{"formula": "ZrSiTe/ML MoS₂ junction", "xc": "r2SCAN+rVV10", "unrelaxed work of separation [J/m²]": 0.292, "spacing [Å]": 3.489, "work function of the contact [eV]": 4.888, "change of vacuum level on adding the sheet [eV]": 0.131}
{"formula": "film of CaF2-type NiSi₂(111) on cubic C(111)", "xc": "r2SCAN+rVV10 with HSE06 band edges", "remark": "this method failed a lab check: a barrier's change between two metals on one substrate", "electron barrier [eV]": 4.31, "hole barrier [eV]": 0.99}
{"formula": "Cu₇Be₆", "sg": "R3̄m, No. 166", "case": "spin-orbit: if heavy", "xc": "r2SCAN with the coupling to phonons", "Sommerfeld coefficient γ in r2SCAN, with any correction for spin-orbit coupling [mJ/(mol K²)]": 14.62}
{"formula": "Zr₆Ga₃C₂N", "sg": "C2/m, No. 12", "xc": "r2SCAN meta-GGA", "electrons per atom (filled shells, Zr 4d)": 2.8, "band centre from the Fermi level (filled shells, Zr 4d) [eV]": -2.79, "electrons per atom (filled shells, Ga 4s)": 1.2, "band centre from the Fermi level (filled shells, Ga 4s) [eV]": -6.15, "electrons per atom (filled shells, Ga 4p)": 2.2, "band centre from the Fermi level (filled shells, Ga 4p) [eV]": -2.22}
{"formula": "Mg₂GdLi", "sg": "I4/mmm, No. 139", "xc": "HSEsol", "net magnetic moment [μB per atom]": 0.00}
{"formula": "Hf2Co12Si7", "sg": "P-6", "case": "neutral Hf vacancy (18-fold site), 42-atom cell, from the pure elements", "xc": "optPBE-vdW", "remark": "doubtful: it includes the strain energy of another functional's geometry", "formation energy [eV]": 3.96}
{"formula": "Cd3Sn2TeI4Br4", "sg": "P3m1", "xc": "r2SCAN+rVV10", "net magnetic moment [μB per atom]": 0.00}
{"formula": "In₆P₄AsSb", "sg": "P3m1, No. 156", "case": "neutral vacancy on the In sublattice (site 1 of 6), 36-atom cell", "xc": "r2SCAN meta-GGA", "mean outward shift of the defect site's first shell of neighbours [Å]": -0.070, "largest shift of a host atom [Å]": 0.248}
{"formula": "La₁₂Ni₆Sb", "sg": "Im3̄, No. 204", "case": "Mössbauer signal from 121Sb nuclei", "xc": "r2SCAN meta-GGA", "isomer shift against InSb (Sb) [mm/s]": 1.02, "quadrupole coupling (Sb) [mm/s]": 0.00}
{"formula": "CsZn₄(BO₃)(PO₄)₂", "sg": "P2₁/m, No. 11", "xc": "r2SCAN meta-GGA", "electronic permittivity": 2.60, "ionic permittivity": 3.92, "refractive index": 1.61, "birefringence": 0.043, "reflectance below the gap": 0.055, "electronic polarisability [Å³ per formula unit]": 23.2}
{"formula": "K₂LiAs", "sg": "R3m, No. 160", "case": "on the lattice of K2LiSb", "xc": "revPBE0", "theoretical smallest direct gap [eV]": 1.543}
{"formula": "YCuW2O8", "sg": "P-1", "case": "Mg on Y's site", "xc": "r2SCAN with HSE06 band edges", "remark": "further charges may be stable", "zero phonon line (electron capture at charge 0) [eV]": 1.91, "relaxation energy (electron capture at charge 0) [eV]": 0.34, "mean phonon energy (electron capture at charge 0) [meV]": 71, "classical barrier to nonradiative capture (electron capture at charge 0) [eV]": 1.80, "emission peak if radiative (electron capture at charge 0) [eV]": 1.57, "emission width at 300 K (electron capture at charge 0) [eV]": 0.39}